Calculated properties

When monoclinic WO2 in P21/c is calculated with DFT-PBEsol, the unit-cell volume (Z = 4) is 132.2 Å³ and the volume per atom is 11.02 Å³.
When hexagonal TaGe in P-6m2, no. 187 is calculated with DFT-HSE06, the unit-cell volume (Z = 1) is 33.38 Å³.
We ran PET-MAD-S 1.6 (machine-learned potential) on monoclinic RbAgF$_5$ in C2/m, no. 12 and found that its unit-cell volume is 222.7 Å³, its number of formula units Z is 2 and its volume per atom is 15.91 Å³.
When tetragonal TiVC$_2$ in P4/mmm, no. 123 is calculated with SevenNet-l3i5 (machine-learned potential), the unit-cell volume is 38.22 Å³, the number of formula units Z is 1 and the volume per atom is 9.555 Å³.